pyrochlore La₂Ti₂O₇ was studied in r2SCAN meta-GGA, where its abs(C_Q) for Ti equals 11.6 MHz and its highest-frequency Ti NQR line equals 2.49 MHz.
Tutton salt Rb₂Zn(SO₄)₂·6H₂O was studied in r2SCAN meta-GGA, where its abs(C_Q) for Zn equals 9.95 MHz, its highest-frequency Zn NQR line equals 2.88 MHz, its V_zz(S) equals -0.66 ×10²¹ V/m², its EFG asymmetry parameter η at the S site equals 0.63, its abs(C_Q) for S equals 1.11 MHz and its highest-frequency S NQR line equals 0.589 MHz.
Within r2SCAN meta-GGA, ScTi₂Ni₂ (P4/mbm) is found to have an abs(C_Q) for Ti of 13.2 MHz, a highest-frequency Ti NQR line of 2.82 MHz, a V_zz(Ni) of 3.78 ×10²¹ V/m², an EFG asymmetry parameter η at the Ni site of 0.61, an abs(C_Q) for Ni of 14.8 MHz and a highest-frequency Ni NQR line of 7.85 MHz.
Rh₂GeSb (P2₁/m) was studied in r2SCAN meta-GGA, where its abs(C_Q) for Sb equals 167 MHz and its highest-frequency Sb NQR line equals 44.4 MHz.
Mg₃Ir₃Zn₂B (P6̄2m) was studied in r2SCAN meta-GGA, where its abs(C_Q) for Zn equals 36.4 MHz, its highest-frequency Zn NQR line equals 10.9 MHz, its EFG asymmetry parameter η at the B site equals 0.00, its abs(C_Q) for B equals 0.201 MHz and its highest-frequency B NQR line equals 0.101 MHz.
Within r2SCAN meta-GGA, Nb₄VSi₃ (I4/mcm) is found to have an abs(C_Q) for V of 5.39 MHz and a highest-frequency V NQR line of 1.16 MHz.
LaFe₁₂B₆ (R3̄m) was studied in r2SCAN meta-GGA, where its abs(C_Q) for B equals 0.850 MHz and its highest-frequency B NQR line equals 0.441 MHz.
TlYGeTe3 (P21/m) was studied in r2SCAN+rVV10, where its abs(C_Q) for Ge equals 22.4 MHz and its highest-frequency Ge NQR line equals 3.64 MHz.
Within r2SCAN meta-GGA, CuZrVS₄ (Imma) is found to have an abs(C_Q) for Zr of 7.56 MHz, a highest-frequency Zr NQR line of 2.26 MHz, a V_zz(V) of 3.84 ×10²¹ V/m², an EFG asymmetry parameter η at the V site of 0.67, an abs(C_Q) for V of 4.83 MHz and a highest-frequency V NQR line of 0.985 MHz.
Within r2SCAN meta-GGA, LaScO2Te (Cmcm) is found to have an abs(C_Q) for Sc of 38.6 MHz, a highest-frequency Sc NQR line of 8.26 MHz, a V_zz(O) of -0.23 ×10²¹ V/m², an EFG asymmetry parameter η at the O site of 0.72, an abs(C_Q) for O of 0.141 MHz and a highest-frequency O NQR line of 0.039 MHz.
Within r2SCAN meta-GGA, ScMnC2 (P63/mmc) is found to have an abs(C_Q) for Mn of 6.48 MHz, a highest-frequency Mn NQR line of 1.87 MHz, a V_zz(C) of -0.43 ×10²¹ V/m² and an EFG asymmetry parameter η at the C site of 0.09.
KCuMnBr₅ (C2/c) was studied in r2SCAN+U+rVV10, where its abs(C_Q) for Cu equals 66.3 MHz, its highest-frequency Cu NQR line equals 33.1 MHz, its V_zz(Mn) equals -2.28 ×10²¹ V/m², its EFG asymmetry parameter η at the Mn site equals 0.50, its abs(C_Q) for Mn equals 18.2 MHz and its highest-frequency Mn NQR line equals 5.23 MHz.
PaHICl (R3m) was studied in r2SCAN+rVV10, where its abs(C_Q) for I equals 112 MHz, its highest-frequency I NQR line equals 33.6 MHz, its V_zz(Cl) equals -0.96 ×10²¹ V/m², its EFG asymmetry parameter η at the Cl site equals 0.00, its abs(C_Q) for Cl equals 1.90 MHz and its highest-frequency Cl NQR line equals 0.949 MHz.
Nb₄BBi₂ (I4/m) was studied in r2SCAN meta-GGA, where its abs(C_Q) for Bi equals 30.8 MHz and its highest-frequency Bi NQR line equals 5.13 MHz.
Within r2SCAN+U, RbK2VF5 (Immm) is found to have an abs(C_Q) for K of 3.17 MHz, a highest-frequency K NQR line of 1.60 MHz, a V_zz(V) of -0.25 ×10²¹ V/m², an EFG asymmetry parameter η at the V site of 0.12, an abs(C_Q) for V of 0.312 MHz and a highest-frequency V NQR line of 0.067 MHz.
Within r2SCAN meta-GGA, SrCaAuZn (Amm2) is found to have an abs(C_Q) for Ca of 0.844 MHz, a highest-frequency Ca NQR line of 0.177 MHz, a V_zz(Zn) of -3.92 ×10²¹ V/m², an EFG asymmetry parameter η at the Zn site of 0.54, an abs(C_Q) for Zn of 11.6 MHz and a highest-frequency Zn NQR line of 3.30 MHz.
Within r2SCAN meta-GGA, TlCeNbO₅ (C2/c) is found to have an abs(C_Q) for Nb of 8.37 MHz and a highest-frequency Nb NQR line of 1.39 MHz.
Within r2SCAN meta-GGA, AlTa₂O₆ (P4₂/mnm) is found to have an abs(C_Q) for Ta of 556 MHz and a highest-frequency Ta NQR line of 114 MHz.
HfTi₂S (Cmcm) was studied in r2SCAN meta-GGA, where its abs(C_Q) for Ti equals 14.5 MHz, its highest-frequency Ti NQR line equals 3.09 MHz, its V_zz(S) equals 1.57 ×10²¹ V/m², its EFG asymmetry parameter η at the S site equals 0.59, its abs(C_Q) for S equals 2.64 MHz and its highest-frequency S NQR line equals 1.39 MHz.
Within r2SCAN+U+rVV10, NH4NiPO4·H2O (Pmn21) is found to have an abs(C_Q) for Ni of 3.03 MHz, a highest-frequency Ni NQR line of 1.53 MHz, a V_zz(P) of -1.57 ×10²¹ V/m² and an EFG asymmetry parameter η at the P site of 0.91.
Within r2SCAN meta-GGA, CaAg₄Al (Cmmm) is found to have an abs(C_Q) for Al of 3.79 MHz and a highest-frequency Al NQR line of 1.13 MHz.
C₃H₅BrCuN₃S (P2₁/c) was studied in r2SCAN+rVV10, where its abs(C_Q) for S equals 36.2 MHz, its highest-frequency S NQR line equals 18.5 MHz, its V_zz(Br) equals 17.2 ×10²¹ V/m², its EFG asymmetry parameter η at the Br site equals 0.88, its abs(C_Q) for Br equals 128 MHz and its highest-frequency Br NQR line equals 71.9 MHz.
Within r2SCAN meta-GGA, VCrPt₂ (P4/mmm) is found to have an abs(C_Q) for Cr of 1.79 MHz and a highest-frequency Cr NQR line of 0.895 MHz.
Within r2SCAN meta-GGA, Ru2TiGe (P4/mmm) is found to have an abs(C_Q) for Ti of 16.0 MHz, a highest-frequency Ti NQR line of 3.42 MHz, a V_zz(Ge) of 5.08 ×10²¹ V/m², an EFG asymmetry parameter η at the Ge site of 0.00, an abs(C_Q) for Ge of 24.1 MHz and a highest-frequency Ge NQR line of 4.01 MHz.
TiNbGe (P6̄2m) was studied in r2SCAN meta-GGA, where its abs(C_Q) for Nb equals 29.7 MHz and its highest-frequency Nb NQR line equals 4.59 MHz.
Within r2SCAN meta-GGA, CaNi₄Zn₈ (I4/mmm) is found to have an abs(C_Q) for Ni of 12.8 MHz and a highest-frequency Ni NQR line of 6.40 MHz.
Within r2SCAN meta-GGA, GdMgIn (P6̄2m) is found to have an abs(C_Q) for Mg of 1.18 MHz and a highest-frequency Mg NQR line of 0.316 MHz.
Mg₂Pd₂Si₃ (C2/m) was studied in r2SCAN meta-GGA, where its abs(C_Q) for Pd equals 42.1 MHz and its highest-frequency Pd NQR line equals 12.4 MHz.
Within r2SCAN meta-GGA, Sr₂MgAu₄Sn₃ (P4̄m2) is found to have an abs(C_Q) for Mg of 2.51 MHz and a highest-frequency Mg NQR line of 0.753 MHz.
BiCuOS (P4/nmm) was studied in r2SCAN meta-GGA, where its abs(C_Q) for Cu equals 2.14 MHz, its highest-frequency Cu NQR line equals 1.07 MHz, its V_zz(O) equals 0.50 ×10²¹ V/m², its EFG asymmetry parameter η at the O site equals 0.00, its abs(C_Q) for O equals 0.312 MHz and its highest-frequency O NQR line equals 0.094 MHz.
Within r2SCAN meta-GGA, Zr₃Cu₂AuAl₃ (P6̄2m) is found to have an abs(C_Q) for Cu of 19.5 MHz, a highest-frequency Cu NQR line of 9.73 MHz, a V_zz(Al) of -0.79 ×10²¹ V/m², an EFG asymmetry parameter η at the Al site of 0.54, an abs(C_Q) for Al of 2.81 MHz and a highest-frequency Al NQR line of 0.803 MHz.
Within r2SCAN+rVV10, LiCuI2 (I-42d) is found to have an abs(C_Q) for Cu of 0.963 MHz, a highest-frequency Cu NQR line of 0.482 MHz, a V_zz(I) of 13.3 ×10²¹ V/m², an EFG asymmetry parameter η at the I site of 0.97, an abs(C_Q) for I of 221 MHz and a highest-frequency I NQR line of 58.7 MHz.